Computed values

DFT (r2SCAN) gives La₅Ru₂Ag (I4/mcm, tetragonal) a La 5d electron count per atom (filled states) of 2.2, an occupied La 5d band centre relative to E_F of -1.83 eV, a La 4f electron count per atom (filled states) of 0.2, an occupied La 4f band centre relative to E_F of -1.59 eV, a Ru 4d electron count per atom (filled states) of 7.4 and an occupied Ru 4d band centre relative to E_F of -2.06 eV. r2SCAN+U gives YCoO3 (Pnma) (at 300 K) a size of cubic forces relative to harmonic forces in per cent for classical thermal motion of 14, a 4ph percentage of the scattering rate of heat-carrying modes of 4 and an off-diagonal contribution to lattice thermal conductivity in percent of 4. DFT (r2SCAN) predicts that the Rb₂MgHfO₂F₄ (201) surface (P4/mmm, tetragonal) has a surface energy γ of 0.92 J/m². isotropic Eliashberg theory in r2SCAN gives Y₈InSe₄ (I4/m, tetragonal) a T_c (isotropic Migdal–Eliashberg) of 0.0 K. hybrid DFT (HSE06) gives Cl substituting for O in glassy Al₂HfO₅ (mean over sites, Fermi level at the valence band's top, against Cl2 molecules and O2 molecules) (remark: this method failed its lab check; a learned potential made the glass; the carrier often lies away from the defect) a formation energy E^f[X^q] at q = 0 of 5.22 eV and a formation energy E^f[X^q] at q = -1 of 9.76 eV. MACE-MPA-0 (machine-learned potential) predicts that Fe₂Pd (Cmmm, orthorhombic) has a lowest zone-centre optic mode frequency (negative when imaginary) of 112.8 1/cm. DFT (r2SCAN) gives HfZr₃O₂ (C2/m, monoclinic) a V/N of 15.7 A^3/atom. DFT (r2SCAN) predicts that a neutral Zn vacancy in B2 MnZn (Pm-3m) (Zn-rich) has a defect formation enthalpy ΔH_f of 1.20 eV.